DFT results

Within r2SCAN+rVV10, calibrated, Cu4Sn3Sb [P3m1] (element: Sn) is found to have an isomer shift of ¹¹⁹Sn of 2.12 mm/s.